DFT results

KCdInAs2 in I-4m2 by r²SCAN+rVV10 -> calculated band gap 0.27 eV